Simulation summary

## LiTlHgF6 (space group P-31c)
DFT (r2SCAN) results
calculated minimum vertical band gap in the presence of SOC: 2.10 eV